Computed values

With r2SCAN+rVV10, we obtain for the (100) surface of Ti2C (space group Fd-3m) a surface energy of 2.3 J/m2.
Calculations on the monoclinic CoNi5Rh4 (100) surface (space group C2/m) (slab thickness = 12.8 Å) with r2SCAN+rVV10 (remark: doubtful: it includes the strain energy of another functional's geometry) yield a surface energy of 2.7 J/m2.
With r2SCAN+rVV10, we obtain for the orthorhombic F2O (100) surface (space group Aea2) a surface energy of 0.1 J/m2.
With HSE06, we obtain for the (11-20) surface of CdHgZn3Te5 (space group R3m) (6.6 Å film) a surface energy of 0.2 J/m2.
With r2SCAN+rVV10, we obtain for the monoclinic Nb5S12Zn (001) surface (space group P2/c) a surface energy of 0.2 J/m2.
Calculations on the (121) surface of ZnInAlGeSb4 (space group I-4) with r2SCAN yield a surface energy of 0.6 J/m2.
With r2SCAN, we obtain for the monoclinic Al14Mg3O24 (001) surface (space group Cm) a surface energy of 1.5 J/m2.
Calculations on the monoclinic O9Sn3W2 (11-1) surface (space group P21/c) with r2SCAN yield a surface energy of 0.3 J/m2.
With r2SCAN+rVV10, we obtain for the (10-15) surface of Ca2PtInGaAs3 (space group P-3m1) a surface energy of 0.9 J/m2.
Calculations on the monoclinic MoO7P2 (11-1) surface (space group C2) with r2SCAN+U (remark: may be polar) yield a surface energy of 1.1 J/m2.
With r2SCAN, we obtain for the alpha-O8V2Zn3 (010) surface a surface energy of 0.8 J/m2.
With PET-OMat-S (machine-learned potential), we obtain for the hexagonal AuBa4Rh2Zn (11-20) surface (space group P-6m2) (slab thickness = 9.0 Å) a surface energy of 0.4 J/m2.
Calculations on the rhombohedral GaRhSr2 (11-20) surface (space group R3m) (slab thickness = 4.3 Å) with vdW-DF-cx (remark: doubtful: it includes the strain energy of another functional's geometry) yield a surface energy of 0.8 J/m2.
With r2SCAN+rVV10, we obtain for the (001) surface of Pa3BrO8 (space group C2/m) a surface energy of 0.5 J/m2.
Calculations on the monoclinic Au2Ga4Sc3 (001) surface (space group C2/m) (slab thickness = 7.3 Å) with PET-MAD-S 1.6 (machine-learned potential) yield a surface energy of 1.3 J/m2.
With r2SCAN, we obtain for the orthorhombic PdYZn (001) surface (space group Pnma) (top layer Zn, then Pd) a surface energy of 1.4 J/m2.
With PBEsol, we obtain for the cubic Ge4Ir4Na3 (111) surface (space group I-43m) a surface energy of 1.3 J/m2.
With r2SCAN, we obtain for the (110) surface of ZrTaN (space group P4/nmm) a surface energy of 2.1 J/m2.
With r2SCAN+rVV10, we obtain for the monoclinic BrCd2IO4Sb2 (101) surface (space group Pm) a surface energy of 0.3 J/m2.
Calculations on the monoclinic Nb2PdS4Se2 (40-1) surface (space group C2/m) (top layer Se, then S, Nb, S and Pd) with r2SCAN+rVV10 yield a surface energy of 0.3 J/m2.
With r2SCAN+rVV10, we obtain for the trigonal B3CsTe6Zr6 (0001) surface (space group P-31m) a surface energy of 0.3 J/m2.
Calculations on the rhombohedral O6SbScZn2 (11-20) surface (space group R3) with r2SCAN yield a surface energy of 1.5 J/m2.
Calculations on the orthorhombic Fe6Mn2Ta (101) surface (space group Imm2) with r2SCAN yield a surface energy of 2.4 J/m2.
With r2SCAN, we obtain for the scheelite-type KO4Tc (001) surface (slab thickness = 9.4 Å) a surface energy of 0.2 J/m2.